DFT results

PBEsol gives the Rh_Nb defect in Cr3Si-type triniobium aluminide (substituted fraction x = 1/24) a density of electronic states g(E) within roughly 0.4 eV on either side of the Fermi level of 1.117 states/eV per atom.

LDA gives NbFeNi2 (P4/mmm) a density of electronic states g(E) within roughly 0.4 eV on either side of the Fermi level of 0.954 states/eV per atom, an electron spin polarization in an energy window around EF of -17.49 %, a largest atomic spin magnetic moment of 0.360 Bohr magnetons, a magnetocrystalline anisotropy energy (positive for an easy axis) of 0.003 meV/atom, a MAE density (easy axis if positive) of 0.037 MJ/m³ and an orbital part of the moment on the most strongly magnetic element of 0.020 Bohr magnetons.

TM gives Hf5ZrC3N3 (P3m1) a density of electronic states g(E) within roughly 0.4 eV on either side of the Fermi level of 0.220 states/eV per atom.

r2SCAN+SOC predicts that the Br_Te defect (site 2 of 2) in Pd13Te3 (Fd-3m, #227) (substituted fraction x = 1/6) has a density of electronic states g(E) within roughly 0.4 eV on either side of the Fermi level of 0.600 states/eV per atom.

LDA predicts that a neutral Mn vacancy in Mn6CN2 (P-31m) (27-atom cell) has a density of electronic states g(E) within roughly 0.4 eV on either side of the Fermi level of 1.021 states/eV per atom, an electron spin polarization in an energy window around EF of 14.82 %, a total magnetic moment per cell of 29.84 Bohr magnetons and a largest atomic spin magnetic moment of 2.011 Bohr magnetons.

SCAN gives LaYPd4Al2 (P-6m2) a density of electronic states g(E) within roughly 0.4 eV on either side of the Fermi level of 0.517 states/eV per atom.

N12 gives PtSn4 (Ccce, #68) (remark: doubtful) a density of electronic states g(E) within roughly 0.4 eV on either side of the Fermi level of 0.400 states/eV per atom.

LAK predicts that a neutral Mo vacancy in NbW3MoC5 (P3m1) (40-atom cell) has a density of electronic states g(E) within roughly 0.4 eV on either side of the Fermi level of 0.275 states/eV per atom.